Within DFT-PBEsol, NiAuBi$_{3}$ in P2$_{1}$/m is found to have a unit cell volume (Z = 2) of 240.3 Å³.
Within DFT-r2SCAN, Cd$_{2}$GeSe$_{4}$ in I$\bar{4}$2m is found to have a cell volume V of 402.9 Å³ and a number of formula units Z of 2.